N12 gives ordered LaAl0.5In0.5O (No. 99) a unit cell volume of 133.7 Å³ and a number of atoms in the cell of 6.
CHGNet 0.3.0 (machine-learned potential) gives NiSn (No. 221) a unit cell volume (Z = 1) of 32.89 Å³ and a volume per atom of 16.44 Å³.
DFT (PBEsol) gives Ta2WTiSi4 (No. 25) a unit cell volume of 120.9 Å³ and a number of atoms in the cell of 8.
PET-OMat-S (machine-learned potential) predicts that ordered Zn0.25Hg0.75Se0.25Te0.75 (No. 123) has a unit cell volume of 216.0 Å³, a number of atoms in the cell of 8 and a volume per atom of 27.00 Å³.